Calculated properties

Within r²SCAN+U, Cu₂₀Fe₂O₁₃ [C2] is found to have a cell volume V (70 atoms) of 928.2 Å³ and a volume per atom of 13.26 Å³. InSc₅N₆ [Cm] was studied in PET-MAD-S 1.6 (machine-learned potential), where its cell volume V (24 atoms) equals 325.1 Å³. Within rSCAN, RaBaSe₂ [R-3m] is found to have a cell volume V (hexagonal axes, Z = 3) of 459.5 Å³ and a volume per atom of 38.30 Å³. Within r²SCAN, Sc2ReRu [P4/mmm] is found to have a cell volume V (Z = 2) of 138.5 Å³. KY(SeO₄)₂ [C2/m] was studied in r²SCAN, where its cell volume V equals 417.1 Å³ and its number of formula units Z equals 2. SnCdZn₆Se₈ [P-42m] was studied in HSE, where its cell volume V (Z = 1) equals 409.1 Å³. Within GGA-PBEsol, NaBiS₂ [R-3m] is found to have a cell volume V (hexagonal axes) of 281.2 Å³, a number of atoms in the cell of 12 and a volume per atom of 23.43 Å³. Within r²SCAN+rVV10, Sn₇Ge₂₄MoTe₃₂ [R3m] is found to have a cell volume V (hexagonal axes, 192 atoms) of 5447 Å³ and a volume per atom of 28.37 Å³.